[r²SCAN+SOC] CuPtAsS2 (Cmc21) (remark: The undoped crystal's own electrons and holes change the coefficient by 10 μV/K or more up to 10²⁰ per cm³ at 300 K, up to 10²⁰ at 600 K and up to 10²¹ at 900 K, and the second set's often at heavier doping and lower temperature too. Those values, of which some even have their sign reversed, hang on the overlap, and on giving electrons and holes the same relaxation time. r2SCAN can close a real gap. HSE06 gives these bands a gap of 0.43 eV): undoped carriers of each sign (300 K) = 4.2e+19 per cm³, undoped carriers of each sign (600 K) = 8.1e+19 per cm³, undoped carriers of each sign (900 K) = 1.7e+20 per cm³
[HSE06+SOC] InSb3S6 (P21/m): undoped carriers of each sign (900 K) = 5.3e+15 per cm³
[HSE06+SOC] CaBi2O4 (Imma): undoped carriers of each sign (900 K) = 1.7e+15 per cm³
[r²SCAN+SOC] α-GaGeTe (remark: The undoped crystal's own electrons and holes change the coefficient by 10 μV/K or more up to 10¹⁸ per cm³ at 600 K and up to 10¹⁹ at 900 K, and the second set's often at heavier doping and lower temperature too. Those values, of which some even have their sign reversed, hang on the gap, and on giving electrons and holes the same relaxation time. r2SCAN usually makes a gap too narrow. HSE06 gives these bands a gap of 0.80 eV): undoped carriers of each sign (300 K) = 6.3e+14 per cm³, undoped carriers of each sign (600 K) = 2.4e+17 per cm³, undoped carriers of each sign (900 K) = 2.3e+18 per cm³
[HSE06+SOC] TiRuIrIn (F-43m): undoped carriers of each sign (300 K) = 3.4e+17 per cm³, undoped carriers of each sign (600 K) = 1e+19 per cm³, undoped carriers of each sign (900 K) = 4.1e+19 per cm³
[r²SCAN+SOC] CuInTeS (Cc) (remark: The undoped crystal's own electrons and holes change the coefficient by 10 μV/K or more up to 10¹⁸ per cm³ at 600 K and up to 10¹⁹ at 900 K, and the second set's often at heavier doping and lower temperature too. Those values, of which some even have their sign reversed, hang on the gap, and on giving electrons and holes the same relaxation time. r2SCAN usually makes a gap too narrow. HSE06 gives these bands a gap of 1.00 eV): undoped carriers of each sign (300 K) = 1.1e+15 per cm³, undoped carriers of each sign (600 K) = 2.3e+17 per cm³, undoped carriers of each sign (900 K) = 2e+18 per cm³
[HSE06+SOC] CaAgBi (P63mc): undoped carriers of each sign (300 K) = 5.3e+19 per cm³, undoped carriers of each sign (600 K) = 6.8e+19 per cm³, undoped carriers of each sign (900 K) = 9.2e+19 per cm³
[HSE06+SOC] CuAu-ordered GaSb0.5As0.5 (P-4m2): undoped carriers of each sign (300 K) = 1e+14 per cm³, undoped carriers of each sign (600 K) = 5.5e+16 per cm³, undoped carriers of each sign (900 K) = 7e+17 per cm³